Computed values

PBE0 gives the In_Hf–In_Hf center in monoclinic HfO2 [P21/c] a binding energy (positive if they attract) (In_Hf(0) + In_Hf(0) → In_Hf–In_Hf(0)) of 1.29 eV and a binding energy (positive if they attract) (In_Hf(-1) + In_Hf(-1) → In_Hf–In_Hf(-2)) of -0.17 eV.
HSE06 gives the O_C–Va_Si center in 4H-SiC [P63mc] (remark: v_Si can rearrange into a lower defect) a binding energy (positive if they attract) (O_C(+2) + v_Si(-1) → O_C–v_Si(+1)) of 3.51 eV, a binding energy (positive if they attract) (O_C(+1) + v_Si(-1) → O_C–v_Si(0)) of 4.60 eV, a binding energy (positive if they attract) (O_C(0) + v_Si(-1) → O_C–v_Si(-1)) of 4.96 eV and a binding energy (positive if they attract) (O_C(0) + v_Si(-2) → O_C–v_Si(-2)) of 5.06 eV.